## intermetallic ScRh4Zn8 (I4/mmm, #139)
r²SCAN results
mean Bader charge on scandium atoms: 1.64 e
mean Bader charge on rhodium atoms: -0.80 e
mean Bader charge on zinc atoms: 0.20 e